With r2SCAN meta-GGA, we obtain for Ga2AuTi3 (space group P4/mmm) an energy above hull of 17 meV/atom, a cohesive energy of 4.35 eV/atom, a states at Fermi level of 0.71 per eV per atom, an unenhanced Sommerfeld coefficient of 10.08 mJ/(mol K²), a density of 8.36 g/cm³ and a formation energy with spin-orbit coupling of -0.509 eV/atom. Calculations on Au3RhSc4 (space group Pmmm) with r2SCAN meta-GGA yield an energy above hull of 29 meV/atom, a cohesive energy of 4.86 eV/atom, a states at Fermi level of 0.65 per eV per atom, an unenhanced Sommerfeld coefficient of 12.16 mJ/(mol K²), a density of 9.70 g/cm³ and a formation energy with spin-orbit coupling of -0.910 eV/atom. With r2SCAN meta-GGA, we obtain for Hf6GeAs3P2 (space group C2/m) an energy above hull of 80 meV/atom, a cohesive energy of 5.92 eV/atom, a states at Fermi level of 0.35 per eV per atom, an unenhanced Sommerfeld coefficient of 10.0 mJ/(mol K²), a density of 10.37 g/cm³ and a formation energy with spin-orbit coupling of -1.127 eV/atom. With r2SCAN meta-GGA, we obtain for ZrNbMo (space group I4mm) an energy above hull of 67 meV/atom, a cohesive energy of 5.94 eV/atom, a states at Fermi level of 1.18 per eV per atom, an unenhanced Sommerfeld coefficient of 8.34 mJ/(mol K²) and a density of 8.32 g/cm³. With r2SCAN meta-GGA, we obtain for CuPdY (space group P-6m2) an energy above hull of 70 meV/atom, a cohesive energy of 4.60 eV/atom, a states at Fermi level of 0.56 per eV per atom, an unenhanced Sommerfeld coefficient of 3.93 mJ/(mol K²) and a density of 7.47 g/cm³. Calculations on Bi3ZnBa2 (space group Pmm2) with r2SCAN+rVV10 yield an energy above hull of 109 meV/atom, a cohesive energy of 2.99 eV/atom, a states at Fermi level of 0.54 per eV per atom, an unenhanced Sommerfeld coefficient of 7.62 mJ/(mol K²), a density of 7.28 g/cm³ and a formation energy with spin-orbit coupling of -0.690 eV/atom. Calculations on Li4Ag4Al (space group I4/mmm) with r2SCAN meta-GGA yield an energy above hull of 28 meV/atom, a cohesive energy of 2.54 eV/atom, a states at Fermi level of 0.32 per eV per atom, an unenhanced Sommerfeld coefficient of 6.66 mJ/(mol K²) and a density of 5.65 g/cm³. With r2SCAN+rVV10, we obtain for Hg3SbBr (space group R-3c) an energy above hull of 109 meV/atom, a cohesive energy of 1.40 eV/atom, a states at Fermi level of 0.22 per eV per atom, an unenhanced Sommerfeld coefficient of 2.55 mJ/(mol K²), a density of 8.36 g/cm³ and a formation energy with spin-orbit coupling of -0.083 eV/atom. Calculations on Ag5Zn2Al (space group Pbam) with r2SCAN meta-GGA yield an energy above hull of 28 meV/atom, a cohesive energy of 2.64 eV/atom, a states at Fermi level of 0.24 per eV per atom, an unenhanced Sommerfeld coefficient of 4.48 mJ/(mol K²) and a density of 8.98 g/cm³. Calculations on CuPt6Co5 (space group Cmmm) with r2SCAN meta-GGA yield an energy above hull of 14 meV/atom, a cohesive energy of 5.27 eV/atom, a states at Fermi level of 0.67 per eV per atom, an unenhanced Sommerfeld coefficient of 19.0 mJ/(mol K²), a density of 15.74 g/cm³ and a formation energy with spin-orbit coupling of -0.122 eV/atom. With r2SCAN meta-GGA, we obtain for GaInAu (space group F-43m) an energy above hull of 33 meV/atom, a cohesive energy of 3.12 eV/atom, a states at Fermi level of 0.30 per eV per atom, an unenhanced Sommerfeld coefficient of 2.16 mJ/(mol K²), a density of 9.83 g/cm³ and a formation energy with spin-orbit coupling of -0.257 eV/atom. Calculations on Ce2Sb (space group I4/mmm) with r2SCAN+rVV10 yield an energy above hull of 0.0 meV/atom, a cohesive energy of 4.79 eV/atom, a states at Fermi level of 1.30 per eV per atom, an unenhanced Sommerfeld coefficient of 9.18 mJ/(mol K²) and a density of 7.34 g/cm³. Calculations on PtFe7 (space group Im-3m) with r2SCAN meta-GGA yield an energy above hull of 9 meV/atom, a cohesive energy of 4.91 eV/atom, a states at Fermi level of 0.33 per eV per atom, an unenhanced Sommerfeld coefficient of 6.24 mJ/(mol K²), a density of 9.84 g/cm³ and a formation energy with spin-orbit coupling of -0.121 eV/atom. Calculations on W2V2Ta (space group R-3m) with r2SCAN meta-GGA yield an energy above hull of 95 meV/atom, a cohesive energy of 6.69 eV/atom, a states at Fermi level of 1.05 per eV per atom, an unenhanced Sommerfeld coefficient of 12.35 mJ/(mol K²), a density of 14.12 g/cm³ and a formation energy with spin-orbit coupling of -0.032 eV/atom. With r2SCAN meta-GGA, we obtain for La3Cu4In7 (space group C2/m) an energy above hull of 31 meV/atom, a cohesive energy of 3.59 eV/atom, a states at Fermi level of 0.45 per eV per atom, an unenhanced Sommerfeld coefficient of 15.0 mJ/(mol K²) and a density of 7.72 g/cm³. Calculations on Ga8Ni6Si (space group R-3) with r2SCAN meta-GGA yield an energy above hull of 0.0 meV/atom, a cohesive energy of 4.12 eV/atom, a states at Fermi level of 0.23 per eV per atom, an unenhanced Sommerfeld coefficient of 8.2 mJ/(mol K²) and a density of 7.75 g/cm³.